Computed values

Crystal & Space group & Theory & Result \\
\hline
NiPdZn6 & P4/mmm & r²SCAN & unit cell volume 105.8 Å³; number of atoms in the cell 8 \\
VSnSe$_3$Te & Pm & rev-vdW-DF2 & unit cell volume (6 atoms) 147.5 Å³ \\